{"compound": "KN7P4", "space_group": "Pmn2_1", "method": "r²SCAN", "unit-cell volume (Z = 2) [Å³]": 281.0}
{"compound": "post-spinel Mn2NaO4", "method": "r2SCAN+U", "volume of the unit cell [Å³]": 283.6, "number of atoms in the cell": 28, "volume per atom [Å³]": 10.13}
{"compound": "IrKSe2", "space_group": "P-3m1", "method": "TM", "unit cell volume (Z = 1) [Å³]": 91.23}
{"compound": "BaP2Ta", "space_group": "R-3m", "method": "r2SCAN+SOC", "unit cell volume (hexagonal axes) [Å³]": 268.8, "number of atoms in the cell": 12}
{"compound": "α-Al2O3", "space_group": "R-3c", "method": "r²SCAN", "conventional cell volume (hexagonal axes) [Å³]": 255.0, "number of formula units Z": 6}
{"compound": "Fe3Pd2Pt", "space_group": "Cmmm", "method": "r²SCAN", "volume of the conventional unit cell [Å³]": 165.4, "number of atoms in the cell": 12}
{"compound": "Li8MgNi", "space_group": "P4/nmm", "method": "r²SCAN", "volume of the conventional unit cell [Å³]": 375.4, "number of atoms in the cell": 20}
{"compound": "Cd2MgO5Zn2", "space_group": "R3m", "method": "MACE-MPA-0 (machine-learned potential)", "unit cell volume (hexagonal axes) [Å³]": 422.9, "number of formula units Z": 3}
{"compound": "CaZn3O4", "space_group": "R-3m", "method": "r²SCAN", "volume of the unit cell (hexagonal axes) [Å³]": 256.4, "number of formula units Z": 3}
{"compound": "O8Si3Ti", "space_group": "Cmmm", "method": "r²SCAN", "cell volume [Å³]": 202.6, "number of atoms in the cell": 24}
{"compound": "La2NiO5", "space_group": "Pc", "method": "r2SCAN+U", "volume of the conventional unit cell [Å³]": 409.6, "number of formula units Z": 4}
{"compound": "Hf2S4Se2Zr", "space_group": "P3m1", "method": "MACE-MPA-0+D3(BJ) (machine-learned potential)", "cell volume V [Å³]": 202.5, "number of atoms in the cell": 9}
{"compound": "LaPdMgGa2", "space_group": "F222", "method": "HSE", "volume of the conventional unit cell (Z = 4) [Å³]": 418.3}
{"compound": "CsDyTe3Zn", "space_group": "Cmcm", "method": "r2SCAN+rVV10", "volume of the conventional unit cell [Å³]": 850.1, "number of atoms in the cell": 24}
{"compound": "TiSi2Se6", "space_group": "P-31m", "method": "MACE-MPA-0 (machine-learned potential)", "unit cell volume (Z = 1) [Å³]": 189.6}
{"compound": "CuSc3O5", "space_group": "P21/m", "method": "r²SCAN", "volume of the conventional unit cell (18 atoms) [Å³]": 208.8}
{"compound": "CdSe", "space_group": "Pm-3n", "method": "r²SCAN", "unit cell volume [Å³]": 430.0, "number of formula units Z": 6}
{"compound": "CuF5Rb2", "space_group": "P4/mmm", "method": "HSE", "cell volume [Å³]": 151.4, "number of atoms in the cell": 8}
{"compound": "BaCa2Fe2O9Ru", "space_group": "P3m1", "method": "GGA-PBEsol", "unit cell volume (Z = 1) [Å³]": 169.2}
{"compound": "I2OSr2", "space_group": "Ibam", "method": "GGA-PBE", "unit cell volume [Å³]": 658.4, "number of atoms in the cell": 20}
{"compound": "Hg4PbBi3", "space_group": "I4/mmm", "method": "r²SCAN", "volume of the conventional unit cell [Å³]": 447.0, "number of formula units Z": 2, "volume per atom [Å³]": 27.94}
{"compound": "layered LiMoO2", "space_group": "R-3m", "method": "GGA-PBE", "conventional cell volume (hexagonal axes) [Å³]": 110.5, "number of formula units Z": 3, "volume per atom [Å³]": 9.211}
{"compound": "Co3Ni", "space_group": "Pmmn", "method": "MACE-MPA-0 (machine-learned potential)", "volume of the unit cell [Å³]": 87.33, "number of atoms in the cell": 8}
{"compound": "Li2BeF4", "space_group": "R-3", "method": "GGA-PBE", "volume of the unit cell (hexagonal axes, 126 atoms) [Å³]": 1419}